First-principles data

When Zr7HfC4P (#160) is calculated with LDA, the density of states within about 0.4 eV of the Fermi energy is 0.435 states/eV per atom. When Pd at the Au position in Sn6AuCo (#148) (1/4 substitution) is calculated with HSE, the density of states within about 0.4 eV of the Fermi energy is 0.385 states/eV per atom. We ran GGA-PBEsol on Nb3TaZr2N2 (#74) and found that its density of states within about 0.4 eV of the Fermi energy is 0.709 states/eV per atom, its VRH shear modulus G is 73.17 GPa, its Hill Young's modulus E_H is 196.6 GPa, its maximum zone-centre phonon frequency ω_max of the modelled cell is 564.1 cm^-1, its ΔE_mix vs. P4/nmm ZrNb2N and P4/nmm ZrTa2N is -0.603 meV per atom and its Poisson's ratio ν_H in the Hill approximation is 0.344. When PtNiGe4 (#18) (2/2 superlattice) is calculated with r²SCAN+rVV10, the density of states within about 0.4 eV of the Fermi energy is 0.355 states/eV per atom. We ran HSE on Au6CuAgSn6 (R3) and found that its density of states within about 0.4 eV of the Fermi energy is 0.301 states/eV per atom and its ΔE_mix vs. R-3 Au3AgSn3 and R-3 Au3CuSn3 is 1.902 meV per atom. We ran r²SCAN+rVV10 on V5Rh6Ni (Immm) (-3% uniaxial strain along [100]) and found that its density of states within about 0.4 eV of the Fermi energy is 0.938 states/eV per atom. When CuBi2CrO6 (C2/m) is calculated with SOGGA, the density of states within about 0.4 eV of the Fermi energy is 0.359 states/eV per atom, the spin polarization near E_F is 77.84 % and the maximum spin magnetic moment on a single atom is 1.801 Bohr magnetons. We ran WC on PdNi3Ga3Al (R3) and found that its density of states within about 0.4 eV of the Fermi energy is 0.363 states/eV per atom. We ran GFN1-xTB (tight binding) on B substituting for C in Si5C (P-4m2) (1 in 8) and found that its density of states within about 0.4 eV of the Fermi energy is 0.119 states/eV per atom. We ran LDA on Sr2Ir4InSb3 (P-4m2) and found that its density of states within about 0.4 eV of the Fermi energy is 0.574 states/eV per atom. We ran HISS on a neutral Si vacancy in Zr4C3Si (#194) (64-atom simulation cell) (remark: doubtful) and found that its density of states within about 0.4 eV of the Fermi energy is 0.187 states/eV per atom. We ran GGA-PBEsol on Sc2Pt2Ga (Immm) and found that its density of states within about 0.4 eV of the Fermi energy is 0.659 states/eV per atom. We ran GGA-PBEsol on NiTbBC (#129) and found that its density of states within about 0.4 eV of the Fermi energy is 1.621 states/eV per atom, its spin polarization near E_F is -84.32 % and its maximum spin magnetic moment on a single atom is 5.989 Bohr magnetons. When Ba at the Sr position in Zn2Ca2Sr (#12) (1/5 substitution) is calculated with SOGGA, the density of states within about 0.4 eV of the Fermi energy is 0.869 states/eV per atom. When SnZrAg6Se8 (#38) is calculated with LDA, the density of states within about 0.4 eV of the Fermi energy is 0.593 states/eV per atom. When Cr at the vanadium position in Ni3VSe4 (#215) (1/4 substitution) is calculated with r²SCAN+rVV10 (remark: doubtful: the cells may be in different spin or electronic states, so their differences needn't come from the stated change), the density of states within about 0.4 eV of the Fermi energy is 0.611 states/eV per atom.